At the MACE-MPA-0 (machine-learned potential) level, γ-TaNO shows a volume of the conventional unit cell (Z = 8) of 332.7 Å³.
At the r2SCAN+D3(BJ) level, CaTaNO2 in I4/mcm shows a volume of the conventional unit cell (20 atoms) of 240.7 Å³ and a volume per atom of 12.04 Å³.
According to SCAN+rVV10, SiSSe in Ima2 (remark: doubtful: it relaxed to a cell whose proportions differ from the given one's by over 8%) has a volume of the conventional unit cell of 316.5 Å³ and a number of formula units Z of 4.
At the HISS level, TiMnRhPb in F-43m shows a volume of the conventional unit cell of 243.2 Å³ and a number of atoms in the cell of 16.
According to PBEsol, Ca$_5$RhPd$_4$ in P4/mmm has a volume of the conventional unit cell (10 atoms) of 203.6 Å³.
At the SevenNet-0 (machine-learned potential) level, BaHfO$_2$ in R3m shows a volume of the conventional unit cell (hexagonal axes) of 246.1 Å³ and a number of atoms in the cell of 12.
At the SevenNet-l3i5 (machine-learned potential) level, PtNiAl$_2$ in P4/mmm shows a volume of the conventional unit cell of 53.74 Å³ and a number of formula units Z of 1.
According to r2SCAN+rVV10, Sr$_4$As in Pm-3m has a volume of the conventional unit cell (Z = 1) of 234.9 Å³.
According to r2SCAN, Y$_5$Zn in P4/mmm has a volume of the conventional unit cell of 179.4 Å³ and a number of atoms in the cell of 6.
According to r2SCAN, Ni$_3$Ga$_2$Al$_2$ in R-3m has a volume of the conventional unit cell (hexagonal axes) of 272.2 Å³, a number of formula units Z of 3 and a volume per atom of 12.96 Å³.
At the PBE level, TaNbC$_2$ in P-6 shows a volume of the conventional unit cell of 146.5 Å³, a number of atoms in the cell of 12 and a volume per atom of 12.21 Å³.
At the MS-B86bl level, PbGeP$_2$ in I-42d shows a volume of the conventional unit cell of 386.1 Å³ and a number of formula units Z of 4.